DFT results

r²SCAN run on NaAs [Immm] finished: smallest principal value of ħω_p = 1.39 eV, ratio of the second-largest to the largest principal plasma energy = 0.21, solar-weighted absorptance of a planar surface = 53 %, visible light transmittance of a film 10 nm thick = 71 %, plasmonic figure of merit −ε′/ε″ at 555 nm = 0.00, reflectivity R(λ = 555 nm) = 48 %
r²SCAN run on Ca2Ag4Zn5 [Fmmm, no. 69] finished: ρλ product along the least favorable axis = 15.0 ×10⁻¹⁶ Ω m²
LDA run on Ag2ZnSnS4 [I-4] finished: mean atomic volume = 21 Å^3/atom
HSE06 run on lanthanum gallate [I4/mcm, no. 140] finished: calculated E_gap = 4.9 eV [observed: LaGaO3 (orthorhombic perovskite, Pnma): band gap = 4.4 eV]
r²SCAN run on Hf4Ir3Zn [I4/mmm, no. 139] finished: per-atom electron population of the occupied Hf(5d) states = 3.1, barycentre of the filled part of the Hf 5d band referenced to the Fermi energy = -3.26 eV, per-atom electron population of the occupied Ir(5d) states = 8.0, barycentre of the filled part of the Ir 5d band referenced to the Fermi energy = -3.51 eV, per-atom electron population of the occupied Zn(3d) states = 9.9, barycentre of the filled part of the Zn 3d band referenced to the Fermi energy = -7.93 eV
r2SCAN + spin-orbit coupling run on orthorhombic zinc germanium nitride [Pna21, no. 33] finished: VB spin splitting = 0.00 meV, conduction band spin-splitting energy = 0.00 meV
r²SCAN run on L12 Cu3Zn finished: shear modulus G = 47 GPa, E-modulus = 128 GPa
r²SCAN run on NiB8 [C2/m] finished: theoretical density = 3.55 g/cm3, energy above the lowest-energy combination of other phases = 86 meV per atom, cohesive energy per atom = 5.99 eV atom⁻¹, density of states at the Fermi level = 0.10 per eV per atom
r²SCAN run on MgAu5 [C2/m, no. 12] finished: reflectance at a wavelength of 450 nm = 48 %, reflectance at a wavelength of 550 nm = 66 %, reflectance at a wavelength of 633 nm = 81 %, reflectance at a wavelength of 650 nm = 82 %
r2SCAN+rVV10 run on RbMgAcCl6 [P-31c] finished: abs(CQ) for Cl = 7.09 MHz, maximum chlorine nuclear quadrupole resonance (NQR) frequency = 4.09 MHz
HSE06 run on chalcostibite copper antimony disulfide [Pnma, no. 62] finished: calculated smallest valence-to-conduction band separation at the same k-point = 1.70 eV [observed: smallest direct gap = 1.6 eV (300 K, optical absorption)]
LDA run on TaSi [Pnma, no. 62] finished: calculated E_gap = 0.0 eV
band alignment in G0W0 (on r2SCAN's bands) run on BaSiN2 [Cmce, no. 64], (001) surface finished: surface G0W0 ionization potential = 4.58 eV, surface G0W0 electron affinity = -0.04 eV
r2SCAN+rVV10 run on C7H12NO5P [P-1, no. 2] finished: mean C Bader volume = 10.4 Å³, mean H Bader volume = 4.5 Å³, mean P Bader volume = 2.9 Å³, mean O Bader volume = 16.3 Å³, mean N Bader volume = 12.8 Å³
r²SCAN run on ThTl3 [Pm-3m, no. 221] finished: mean atomic volume = 28 Å^3/atom
r2SCAN+rVV10 run on Ba2Sr3As4 [P21/c, no. 14] finished: bulk/shear modulus ratio = 1.62, speed of longitudinal sound waves = 3.88 km/s, transverse elastic wave velocity vt = 2.26 km/s, average sound speed v_avg = 2.51 km/s, θ_Debye = 237 K, minimum lattice thermal conductivity κ_min = 0.47 W m-1 K-1